MgSO4·5H2O [P-1] / r2SCAN+rVV10 / bulk modulus: 41 GPa